At the r²SCAN+rVV10 level, C6H10N8O12Sr (C2/c) shows a C44 of 3.9 GPa, a C55 of 15.4 GPa, a C66 of 12.0 GPa, a C15 of 3.9 GPa, a C25 of 1.0 GPa and a C35 of -1.9 GPa.

At the DFT-r2SCAN level, Ca2Ga3Ir2Zn (Cm) shows a C11 of 83.1 GPa, a C12 of 29.3 GPa, a C13 of 25.5 GPa, a C22 of 113 GPa, a C23 of 81.3 GPa and a C33 of 91.5 GPa.

According to DFT-r2SCAN, Al2NbV8 (C2/m) has a C44 of 68.1 GPa, a C55 of 65.9 GPa, a C66 of 55.4 GPa, a C15 of -0.9 GPa, a C25 of -16.0 GPa and a C35 of 11.7 GPa.

At the r²SCAN+rVV10 level, InAsS3 (Pnma) shows a C44 of 17.7 GPa, a C55 of 10.2 GPa and a C66 of 28.5 GPa.

According to r²SCAN+rVV10, C20H30Cl2O2P2Pt (P-1) has a C44 of 7.4 GPa, a C55 of 3.1 GPa, a C66 of 6.3 GPa, a C14 of 2.1 GPa, a C15 of 0.1 GPa and a C16 of 0.5 GPa.

According to DFT-r2SCAN, Mo5Pt3 (Cmmm) has a C44 of 178 GPa, a C55 of 230 GPa and a C66 of 184 GPa.

According to DFT-r2SCAN, Sc4AuIn3 (P4/mmm) has a C11 of 98.2 GPa, a C12 of 55.4 GPa, a C13 of 73.4 GPa, a C33 of 96.1 GPa, a C44 of 58.3 GPa and a C66 of 52.4 GPa.

According to DFT-r2SCAN, BiGeO6Sb (P312) has a C11 of 307 GPa, a C12 of 138 GPa, a C13 of 101 GPa, a C33 of 192 GPa, a C44 of 77.1 GPa and a C15 of 27.0 GPa.

According to DFT-r2SCAN, Al2Au4Sr (I4/mmm) has a C11 of 158 GPa, a C12 of 101 GPa, a C13 of 59.2 GPa, a C33 of 194 GPa, a C44 of 21.3 GPa and a C66 of 18.2 GPa.

According to r²SCAN+rVV10, F3IO (P212121) has a C11 of 25.0 GPa, a C12 of 9.5 GPa, a C13 of 11.1 GPa, a C22 of 33.8 GPa, a C23 of 16.6 GPa and a C33 of 35.7 GPa.

At the DFT-r2SCAN level, CaInIrSn (Cmc21) shows a C44 of 42.3 GPa, a C55 of 70.4 GPa and a C66 of 33.0 GPa.

At the DFT-r2SCAN level, AgCdCuSe4Si (I-4) shows a C11 of 80.8 GPa, a C12 of 54.7 GPa, a C13 of 52.0 GPa, a C33 of 72.6 GPa, a C44 of 26.0 GPa and a C66 of 27.1 GPa.